| compound | space group | theory | result | observed |
|---|---|---|---|---|
| HgNb2O6 | C2/m | r2SCAN+D4 | theoretical density 6.58 g/cm^3; energy relative to competing phases 13 meV atom⁻¹ | - |
| CeAl4 | I4/mmm | r²SCAN | theoretical density 4.00 g/cm^3; energy relative to competing phases 29 meV atom⁻¹; atomisation energy per atom 4.01 eV/atom; total density of states (TDOS) at EF 0.74 per eV per atom | density = 4.253 g/cm³ (tetragonal, X-ray density) |
| α-dipotassium ditelluride | - | r²SCAN | theoretical density 3.21 g/cm^3; energy relative to competing phases -12 meV atom⁻¹; atomisation energy per atom 2.58 eV/atom | - |
| K3AgI4 | P-421c | r2SCAN+rVV10 | theoretical density 4.14 g/cm^3; energy relative to competing phases 25 meV atom⁻¹; atomisation energy per atom 2.78 eV/atom | - |
| InPb3 | R-3m | r²SCAN | theoretical density 10.17 g/cm^3; atomisation energy per atom 2.70 eV/atom; total density of states (TDOS) at EF 0.50 per eV per atom | - |
| LiWO3(OH) | P-1 | r²SCAN | theoretical density 5.24 g/cm^3; energy relative to competing phases 18 meV atom⁻¹; atomisation energy per atom 5.40 eV/atom | - |
| K3Cu4Se4 | Amm2 | r2SCAN+rVV10 | theoretical density 4.54 g/cm^3; atomisation energy per atom 3.41 eV/atom; total density of states (TDOS) at EF 0.214 per eV per atom | - |
| Tl2HgF4 | P4/mmm | r²SCAN | theoretical density 9.02 g/cm^3; atomisation energy per atom 2.89 eV/atom | - |
| KSrGdWO6 | F-43m | r²SCAN | theoretical density 6.45 g/cm^3; energy relative to competing phases 43 meV atom⁻¹; atomisation energy per atom 6.07 eV/atom | - |
| Zr2N2S | P-3m1 | r2SCAN+rVV10 | theoretical density 5.56 g/cm^3; energy relative to competing phases 11 meV atom⁻¹; atomisation energy per atom 6.95 eV/atom | - |
| Ga3SbTe2 | P3m1 | r2SCAN+rVV10 | theoretical density 5.45 g/cm^3; energy relative to competing phases 32 meV atom⁻¹; atomisation energy per atom 3.13 eV/atom | - |
| YThAu2 | Amm2 | r²SCAN | theoretical density 11.76 g/cm^3; atomisation energy per atom 5.05 eV/atom; total density of states (TDOS) at EF 0.66 per eV per atom | - |
| LiFe3O5 | C2/m | r2SCAN+U | theoretical density 4.56 g/cm^3 | - |
| Ba2PN3 | Cmcm | r²SCAN | theoretical density 5.58 g/cm^3; energy relative to competing phases 99 meV atom⁻¹; atomisation energy per atom 4.65 eV/atom | - |
| RbCaRhH6 | F-43m | r²SCAN | theoretical density 3.38 g/cm^3; energy relative to competing phases 42 meV atom⁻¹; atomisation energy per atom 2.95 eV/atom | - |
| MoNi8 | I4/mmm | GGA-PBE | theoretical density 9.23 g/cm^3; energy relative to competing phases -2 meV atom⁻¹; atomisation energy per atom 4.98 eV/atom; total density of states (TDOS) at EF 1.25 per eV per atom | - |